{"compound": "Al1 C1 N1 Ti1", "space_group": "R3m", "method": "r2SCAN meta-GGA", "formation energy [eV per atom]": -1.0}
{"compound": "Bi1 Gd1 Na2 Te4", "space_group": "Cccm", "method": "r2SCAN+rVV10", "formation energy [eV per atom]": -1.1}
{"compound": "Cr2 Ni7 O10", "space_group": "C2/m", "method": "r2SCAN+U", "formation energy [eV per atom]": -1.5}
{"compound": "Cu1 Pd1 Sn2", "space_group": "P3̄m1", "method": "optB86b-vdW", "formation energy [eV per atom]": -0.3}
{"compound": "Li2CoO3", "space_group": "Fdd2", "method": "r2SCAN+U", "formation energy [eV per atom]": -1.7}
{"compound": "Be4 Cu2 Ni3 Zn2", "space_group": "I4/mmm", "method": "r2SCAN meta-GGA", "formation energy [eV per atom]": -0.3}
{"compound": "VTcOsGe", "space_group": "F-43m", "method": "r2SCAN meta-GGA", "formation energy [eV per atom]": -0.3}
{"compound": "C1 N1 Ta1 Ti1", "space_group": "P3m1", "method": "PET-OMat-S (machine-learned potential)", "formation energy [eV per atom]": -1.0}
{"compound": "Ge1 Mg1 Y1", "space_group": "P6₃/mmc", "method": "DFT (PBE)", "formation energy [eV per atom]": -0.5}
{"compound": "Ag1 Cs1 Te2", "space_group": "P4/nmm", "method": "r2SCAN+rVV10", "formation energy [eV per atom]": -0.6}
{"compound": "Au1 O6 Sm3", "space_group": "P1̄", "method": "r2SCAN meta-GGA", "formation energy [eV per atom]": -2.9}
{"compound": "Sb2 Se1 Te2", "space_group": "R3m", "method": "r2SCAN+D4", "formation energy [eV per atom]": -0.2}
{"compound": "C2 Si1 W1", "space_group": "P3m1", "method": "DFT (PBEsol)", "formation energy [eV per atom]": 0.3}
{"compound": "Dion–Jacobson layered perovskite CsLaTa₂O₇", "method": "r2SCAN+rVV10", "formation energy [eV per atom]": -3.3}
{"compound": "LaAuSe2", "space_group": "P2/c", "method": "DFT (PBEsol)", "formation energy [eV per atom]": -1.2}
{"compound": "FePtF6", "space_group": "P-1", "method": "r2SCAN meta-GGA", "formation energy [eV per atom]": -1.9}
{"compound": "Fe3 Te3 Tl1", "space_group": "P6₃/m", "method": "DFT (PBE)", "formation energy [eV per atom]": -0.1}
{"compound": "F10 Fe1 Mn2 Ni2", "space_group": "P4₂/mnm", "method": "r2SCAN+U", "formation energy [eV per atom]": -2.6}
{"compound": "chromium silicon tritelluride", "space_group": "R3̄", "system": "ultrathin sheet, thickness 1 layer", "method": "DFT-LDA", "remark": "doubtful: it includes the strain energy of another functional's geometry", "formation energy [eV per atom]": 0.0}
{"compound": "Al2 Ca1 Se4", "space_group": "I422", "method": "r2SCAN+rVV10", "formation energy [eV per atom]": -1.4}
{"compound": "NbIBr3", "space_group": "C2", "method": "r2SCAN+rVV10", "formation energy [eV per atom]": -0.9}
{"compound": "As2 O6 Pb1", "space_group": "P3̄1m", "method": "DFT (PBEsol)", "formation energy [eV per atom]": -1.4}
{"compound": "Ag1 Ba2 Pd3", "space_group": "P6₃/mmc", "method": "r2SCAN meta-GGA", "formation energy [eV per atom]": -0.5}
{"compound": "Be1 F5 Na3", "space_group": "P4/ncc", "method": "r2SCAN meta-GGA", "formation energy [eV per atom]": -3.2}
{"compound": "Br2 H1 Sc1", "space_group": "P6₃/mmc", "method": "r2SCAN+rVV10", "formation energy [eV per atom]": -1.5}
{"compound": "Ca3 Mg1", "space_group": "P4/mmm", "method": "r2SCAN meta-GGA", "formation energy [eV per atom]": 0.0}
{"compound": "ScPtAuIn", "space_group": "F-43m", "method": "DFT (PBE)", "formation energy [eV per atom]": -0.8}
{"compound": "Mo1 N2 W1", "space_group": "P6̄m2", "method": "DFT (PBEsol)", "formation energy [eV per atom]": -0.5}
{"compound": "cubic Laves phase NaAu₂", "method": "DFT (PBEsol)", "formation energy [eV per atom]": -0.3}
{"compound": "Be1 Cd1 S1 Se1", "space_group": "R3m", "method": "PW91", "formation energy [eV per atom]": -0.7}
{"compound": "Ag3 Na3 Sb2", "space_group": "R3̄m", "method": "DFT (PBE)", "formation energy [eV per atom]": -0.3}
{"compound": "AsSeBr", "space_group": "P21/m", "method": "vdW-DF-cx", "formation energy [eV per atom]": -0.3}